## La2Bi2In2O (space group I4/mmm, #139)
hybrid DFT (HSE06) results
unit cell volume (14 atoms): 413.3 Å³

## ordered In0.5Ga0.5Sb (space group Pmn21, #31)
r2SCAN+D3(BJ)-ATM results
unit cell volume: 251.7 Å³
number of atoms in the cell: 8
volume per atom: 31.47 Å³

## Nb2CN (space group P4/mmm, #123)
DFT-PBE results
unit cell volume: 44.08 Å³
number of atoms in the cell: 4

## ordered AlP0.5As0.5 (space group Pca21, #29)
hybrid DFT (HSE06) results
unit cell volume: 317.8 Å³
number of atoms in the cell: 16
volume per atom: 19.86 Å³